Task: estimate the PET-MAD-S 1.6 (machine-learned potential) result for Ti$_2$MoWGe$_4$Si$_4$ in C2, No. 5.
Answer: volume of the conventional unit cell 345.1 Å³ and number of atoms in the cell 24

Q: What does r²SCAN give for Ni$_3$PdAl$_4$ in P4/mmm, No. 123?
A: The cell volume V (Z = 1) is 99.20 Å³.

Task: estimate the HSE result for Li$_3$Ta$_7$O$_{19}$ in P6$_3$/m, No. 176.
Answer: conventional cell volume 669.3 Å³ and number of formula units Z 2

Task: estimate the GGA-PBEsol result for MnNi$_2$Li in Fm-3m, No. 225.
Answer: volume of the conventional unit cell 175.3 Å³ and number of formula units Z 4

Q: What does GGA-PBEsol give for ZrVN$_2$ in P4/mmm, No. 123?
A: The volume of the conventional unit cell (4 atoms) is 41.47 Å³.

Task: estimate the GGA-PBEsol result for HfNbMo$_2$N$_4$ in P2/m, No. 10.
Answer: volume of the unit cell 83.47 Å³, number of atoms in the cell 8 and volume per atom 10.43 Å³

Q: What does r²SCAN+D3(BJ) give for Au2Ga2SeS3 in Cm?
A: The unit-cell volume is 381.6 Å³ and the number of atoms in the cell is 16.

Task: estimate the GGA-PBEsol result for NbTaAl$_{10}$ in P312, No. 149.
Answer: cell volume V (12 atoms) 192.5 Å³

Q: What does r²SCAN give for florenskyite (TiFeP)?
A: The cell volume V (12 atoms) is 144.7 Å³.

Task: estimate the PET-MAD-S 1.6 (machine-learned potential) result for B2 cesium auride.
Answer: cell volume V (Z = 1) 77.01 Å³ and volume per atom 38.51 Å³

Q: What does GGA-PBEsol give for Mg$_2$Cd$_3$STe$_4$ in Cm, No. 8?
A: The unit cell volume (20 atoms) is 629.1 Å³.

Task: estimate the HSEsol result for MgBe$_2$F$_6$ in C2/c, No. 15.
Answer: volume of the conventional unit cell 465.1 Å³, number of formula units Z 4 and volume per atom 12.92 Å³

Q: What does EAM (force field) give for FePdCo$_2$ in I4/mmm, No. 139?
A: The conventional cell volume is 98.73 Å³ and the number of atoms in the cell is 8.

Task: estimate the PET-OMat-S+D3(BJ) (machine-learned potential) result for HfSn$_2$S$_4$Se$_2$ in P-3m1, No. 164.
Answer: cell volume V (Z = 1) 210.3 Å³ and volume per atom 23.37 Å³

Task: estimate the r²SCAN+D3(BJ) result for Sr$_2$AuO$_2$Br in R-3m, No. 166.
Answer: volume of the conventional unit cell (hexagonal axes) 411.0 Å³, number of atoms in the cell 18 and volume per atom 22.83 Å³

Task: estimate the DFT-LDA result for fcc nickel.
Answer: unit cell volume 40.29 Å³, number of atoms in the cell 4 and volume per atom 10.07 Å³

Q: What does GGA-PBE give for Lu$_4$O$_3$Te$_3$ in Cm, No. 8?
A: The unit cell volume (Z = 2) is 474.9 Å³.

Q: What does r²SCAN give for ZnVO$_3$ in I4mm, No. 107?
A: The unit-cell volume (Z = 2) is 139.1 Å³.

Task: estimate the r²SCAN+U result for nickel metavanadate (NiV$_2$O$_6$) in C2/m, No. 12.
Answer: volume of the conventional unit cell 198.5 Å³ and number of formula units Z 2

Task: estimate the GGA-PBEsol result for HfNiGe in Pnma.
Answer: cell volume 178.8 Å³ and number of formula units Z 4

Q: What does r²SCAN give for Sc$_3$SiS$_2$ in Immm, No. 71?
A: The unit-cell volume is 224.4 Å³ and the number of atoms in the cell is 12.

Task: estimate the HSE result for Cd$_2$ZnSeTe$_2$ in Cmc2$_1$, No. 36.
Answer: unit cell volume (24 atoms) 740.1 Å³

Task: estimate the SevenNet-0 (machine-learned potential) result for Sn$_4$SSe$_3$ in Pmmm, No. 47.
Answer: unit cell volume 216.8 Å³, number of atoms in the cell 8 and volume per atom 27.10 Å³

Task: estimate the r²SCAN+SOC result for HfTiN$_2$ in Pmma, No. 51.
Answer: cell volume V (8 atoms) 85.14 Å³

Q: What does GGA-PBEsol give for Au$_2$SiSe$_3$ in Cmc2$_1$, No. 36?
A: The unit cell volume is 606.5 Å³ and the number of atoms in the cell is 24.

Q: What does DFT-LDA give for Ga$_4$As$_3$P in Amm2, No. 38?
A: The unit cell volume (16 atoms) is 367.2 Å³.

Task: estimate the r²SCAN result for Co$_2$PtCu$_2$ in P4/mmm, No. 123.
Answer: unit cell volume (Z = 4) 242.6 Å³

Q: What does WC give for Pb3Zn3S2Se4 in P4mm?
A: The conventional cell volume (12 atoms) is 282.0 Å³.

Q: What does GGA-PBE give for HYO$_2$ in Pmn2$_1$, No. 31?
A: The unit-cell volume (8 atoms) is 93.91 Å³.

Q: What does r²SCAN+D4 give for chalcopyrite silver gallium selenide?
A: The unit cell volume (Z = 4) is 392.6 Å³.

Q: What does r²SCAN give for LaAu$_2$Sb in Pmmn, No. 59?
A: The unit cell volume is 193.4 Å³, the number of formula units Z is 2 and the volume per atom is 24.18 Å³.

Task: estimate the PET-OMat-S (machine-learned potential) result for SrOsIrSe$_6$ in P312, No. 149 (remark: doubtful: it relaxed to a cell whose proportions differ from the given one's by over 8%).
Answer: volume of the unit cell 227.7 Å³ and number of formula units Z 1